{"formula": "C2H5LiS", "sg": "P21/c", "case": "holes", "xc": "r2SCAN+SOC", "peak relaxation-time-normalized power factor at 300 K [×10¹⁰ W/(m K² s)]": 16, "peak relaxation-time-normalized power factor at 600 K [×10¹⁰ W/(m K² s)]": 15, "peak relaxation-time-normalized power factor at 900 K [×10¹⁰ W/(m K² s)]": 13}
{"formula": "Pb(SeO3)2", "sg": "P2_1/c", "case": "n-type carriers", "xc": "HSE06+SOC", "peak relaxation-time-normalized power factor at 300 K [×10¹⁰ W/(m K² s)]": 8.9, "peak relaxation-time-normalized power factor at 600 K [×10¹⁰ W/(m K² s)]": 23, "peak relaxation-time-normalized power factor at 900 K [×10¹⁰ W/(m K² s)]": 37}
{"formula": "C7H2Ag2O6", "sg": "C2/c", "case": "n-type carriers", "xc": "r2SCAN+SOC", "remark": "The electrons are so heavy that they may hop rather than move in bands, which the calculation assumes", "peak relaxation-time-normalized power factor at 300 K [×10¹⁰ W/(m K² s)]": 9.8, "peak relaxation-time-normalized power factor at 600 K [×10¹⁰ W/(m K² s)]": 9.4}
{"formula": "InSnSe3", "sg": "P-1", "case": "holes", "xc": "r2SCAN+SOC", "remark": "The undoped crystal's own electrons and holes change the coefficient by 10 μV/K or more up to 10²¹ per cm³ at 300 K, up to 10²¹ at 600 K and up to 10²¹ at 900 K, and the second set's often at heavier doping and lower temperature too. Those values, of which some even have their sign reversed, hang on the overlap, and on giving electrons and holes the same relaxation time. r2SCAN can close a real gap. HSE06 gives these bands no gap", "peak relaxation-time-normalized power factor at 300 K [×10¹⁰ W/(m K² s)]": 0.0022, "peak relaxation-time-normalized power factor at 600 K [×10¹⁰ W/(m K² s)]": 0.013, "peak relaxation-time-normalized power factor at 900 K [×10¹⁰ W/(m K² s)]": 0.014}
{"formula": "SrSnSeS", "sg": "Pmm2", "case": "holes", "xc": "HSE06+SOC", "peak relaxation-time-normalized power factor at 300 K [×10¹⁰ W/(m K² s)]": 9.3, "peak relaxation-time-normalized power factor at 600 K [×10¹⁰ W/(m K² s)]": 29, "peak relaxation-time-normalized power factor at 900 K [×10¹⁰ W/(m K² s)]": 55}
{"formula": "P2S7", "sg": "P2_1/c", "case": "holes", "xc": "r2SCAN+SOC", "peak relaxation-time-normalized power factor at 300 K [×10¹⁰ W/(m K² s)]": 7.2, "peak relaxation-time-normalized power factor at 600 K [×10¹⁰ W/(m K² s)]": 9.6, "peak relaxation-time-normalized power factor at 900 K [×10¹⁰ W/(m K² s)]": 11}
{"formula": "MgGe2O5", "sg": "C2/c", "case": "n-type carriers", "xc": "r2SCAN+SOC", "peak relaxation-time-normalized power factor at 300 K [×10¹⁰ W/(m K² s)]": 2.3, "peak relaxation-time-normalized power factor at 600 K [×10¹⁰ W/(m K² s)]": 6.5, "peak relaxation-time-normalized power factor at 900 K [×10¹⁰ W/(m K² s)]": 12}
{"formula": "rubidium dichromate", "sg": "C2/c", "case": "n-type carriers", "xc": "r2SCAN+SOC", "remark": "The electrons are so heavy that they may hop rather than move in bands, which the calculation assumes", "peak relaxation-time-normalized power factor at 300 K [×10¹⁰ W/(m K² s)]": 4.8, "peak relaxation-time-normalized power factor at 600 K [×10¹⁰ W/(m K² s)]": 4.4, "peak relaxation-time-normalized power factor at 900 K [×10¹⁰ W/(m K² s)]": 3.6}